Calculated properties

HSE06+D3 run on AlB2-type tantalum diboride (P6/mmm) finished: Debye characteristic temperature = 697 K; vs lab value: Debye temperature 452 K (calorimetric, low-temperature heat capacity)
DFT (r2SCAN) run on La3Ge2 (P4/mbm) (remark: metallic, and in good metals electrons carry most of the heat) finished: Debye characteristic temperature = 240 K, κph,min = 0.50 W/(m·K)